Calculated properties

* YPS4 in I-4: PET-OMat-S+D3(BJ) (machine-learned potential) bulk modulus B_0 29 GPa
* ordered CdTe₀.₂₅S₀.₇₅ in P4̄3m: CHGNet 0.3.0+D3(BJ) (machine-learned potential) bulk modulus B_0 52 GPa
* TaWMoAs₃ in P3m1: PBEsol bulk modulus B_0 201 GPa
* MoReRuB in Amm2: r2SCAN bulk modulus B_0 340 GPa